γ-MgH2 in Pbcn, temperature: 300
functional: r²SCAN
phonon thermal conductivity along the c axis at 300 K from r2SCAN Boltzmann transport calculations: 23.48 W/m·K

Ca3Zn3W2O12 in Ia-3d, temperature: 300
functional: r²SCAN
phonon thermal conductivity along the c axis at 300 K from r2SCAN Boltzmann transport calculations: 2.34 W/m·K